First-principles data

Formula & Space group & Method & Result \\
\hline
Ga$_{4}$AlNP$_{4}$ & R3m & GFN1-xTB (tight binding) & unit cell volume (hexagonal axes) 614.2 Å³; number of atoms in the cell 30 \\
SrCaPtCu & F-43m & LAK & unit cell volume 395.0 Å³; number of atoms in the cell 16; volume per atom 24.69 Å³ \\
L10 NiZn & P4/mmm & DFT (PBE) & conventional cell volume (Z = 1) 24.19 Å³ \\
RbCuCl$_{3}$ & C2/c & r2SCAN meta-GGA & unit cell volume 1037 Å³; number of atoms in the cell 40; volume per atom 25.92 Å³ \\
Nb$_{5}$Mo & P4/mmm & r2SCAN meta-GGA & conventional cell volume (6 atoms) 105.2 Å³ \\
layered hexagonal AlN & P6$_{3}$/mmc & SevenNet-l3i5 (machine-learned potential) & cell volume 39.48 Å³; number of formula units Z 2; volume per atom 9.870 Å³ \\
Sc$_{3}$Rh$_{5}$Si$_{2}$ & P4/mbm & r2SCAN meta-GGA & unit cell volume 311.6 Å³; number of formula units Z 2 \\
NbVSe$_{4}$ & Pm & r²SCAN+D3(BJ) & conventional cell volume 128.8 Å³; number of formula units Z 1 \\
UVC2 & Pnma & r2SCAN meta-GGA & unit cell volume (Z = 4) 190.2 Å³ \\
w-BN & - & r²SCAN+rVV10 & unit cell volume 23.52 Å³; number of atoms in the cell 4 \\
NaCdI$_{3}$ & R$\bar{3}$ & vdW-DF2 & unit cell volume (hexagonal axes, Z = 6) 1192 Å³ \\
Ca$_{2}$Nb$_{2}$O$_{6}$F & I4$_{1}$22 & r2SCAN meta-GGA & volume of the unit cell 565.4 Å³; number of formula units Z 4 \\
Ba$_{2}$Zn$_{5}$Al$_{3}$ & P$\bar{4}$m2 & r2SCAN meta-GGA & unit-cell volume (10 atoms) 224.6 Å³ \\
C$_{4}$H$_{6}$O$_{2}$Se$_{2}$ & P$\bar{1}$ & r²SCAN+D3(BJ) & cell volume V 318.6 Å³; number of atoms in the cell 28 \\
LaAu$_{3}$O$_{6}$ & C2/c & r2SCAN meta-GGA & cell volume (80 atoms) 1166 Å³; volume per atom 14.58 Å³ \\
fluorite-type TmH$_{2}$ & - & r2SCAN meta-GGA & unit cell volume (12 atoms) 129.6 Å³ \\
AgInS2 & C2/m & PET-OMat-S (machine-learned potential) & cell volume (8 atoms) 162.8 Å³ \\
BiSb$_{3}$Te$_{6}$ & Pm & PBE+D3(BJ) & conventional cell volume 321.0 Å³; number of formula units Z 1 \\
NaB6C & Amm2 & HSE06 hybrid DFT & cell volume (32 atoms) 255.1 Å³ \\
Hg$_{3}$S$_{2}$Se & R3m & r²SCAN+SOC & unit-cell volume (hexagonal axes, Z = 3) 484.1 Å³ \\
MnPdNiGa & I$\bar{4}$m2 & DFT-LDA & unit-cell volume 99.74 Å³; number of atoms in the cell 8; volume per atom 12.47 Å³ \\
SrTi2Nb2O6 & P4/mmm & HSE06 hybrid DFT & unit cell volume (Z = 1) 132.7 Å³ \\
MgRhPtAu & Pmmm & DFT (PBEsol) & unit cell volume (4 atoms) 60.79 Å³ \\
Rb$_{2}$TeBr$_{5}$Cl & I4mm & MACE-MPA-0 (machine-learned potential) & unit cell volume 677.3 Å³; number of atoms in the cell 18 \\
B1 YS & - & DFT (PBE) & unit cell volume (Z = 4) 167.8 Å³; volume per atom 20.98 Å³ \\
AlB & C2 & r2SCAN meta-GGA & unit cell volume 1587 Å³; number of atoms in the cell 144 \\
Ni4TiSiO8 & F-43m & rigid-ion Morse (force field) & unit cell volume (56 atoms) 563.1 Å³; volume per atom 10.06 Å³ \\
monoclinic Ga$_{2}$S$_{3}$ & - & DFT (PBEsol) & volume of the unit cell (20 atoms) 426.8 Å³ \\
Al$_{5}$Sb$_{2}$As$_{3}$ & Cm & DFT (PBEsol) & volume of the unit cell 504.1 Å³; number of formula units Z 2; volume per atom 25.20 Å³ \\
AgIr2Cu & P4/mmm & rev-vdW-DF2 & unit cell volume 57.96 Å³; number of formula units Z 1 \\
Sr$_{2}$BiOsO$_{6}$ & C2/m & r2SCAN meta-GGA & unit cell volume 289.0 Å³; number of formula units Z 2 \\
In$_{2}$Sc$_{3}$N$_{5}$ & R3m & r2SCAN meta-GGA & unit cell volume (hexagonal axes) 446.5 Å³; number of formula units Z 3 \\